First-principles data

Q: What does HSE06 give for Tb4Ga2O9 in P21/c (remark: 4f levels left out)?
A: The computed direct band gap is 5.22 eV.

Q: What does SOGGA11 give for manganese diboride in No. 191?
A: The electronic density of states near the Fermi level (within about 0.4 eV) is 0.309 states/eV per atom, the highest spin magnetic moment among all atomic sites is 2.471 Bohr magnetons, the magnetocrystalline anisotropy energy E_MCA (positive favors an easy axis) is -0.015 meV atom⁻¹, the K_MCA (> 0 for an easy axis) is -0.304 MJ/m³ and the orbital moment of the most magnetic element is 0.007 Bohr magnetons.
Experiment gives it an ordered moment of 2.6 μB (for Mn, 77 K).

Task: estimate the r2SCAN+rVV10 result for SbOF in P21/c.
Answer: occupation n_2p per F atom 5.6 and DOS-weighted average of E − E_VBM over occupied F 2p states -4.08 eV

Q: What does PBEsol give for AgYSe2 in No. 10?
A: The volume per atom is 25 A^3/atom.